Simulation summary

With AMSET (on r2SCAN's bands), we obtain for SbAsSe3 (space group #14) (wavelength: 430, thickness: 500, diameter: 20, bias: 1.2, gap: HSE06, bands: semilocal) a μ_n (photodiode) of 16.6 cm² V⁻¹ s⁻¹ and a hole drift mobility in the photodiode of 45.7 cm² V⁻¹ s⁻¹.

Calculations on MgHgTe2 (space group #122) (wavelength: 355, thickness: 2000, diameter: 80, bias: 5, gap: HSE06, bands: hse06) with AMSET (on HSE06's bands) yield a μ_n (photodiode) of 240.2 cm² V⁻¹ s⁻¹ and a hole drift mobility in the photodiode of 22.4 cm² V⁻¹ s⁻¹.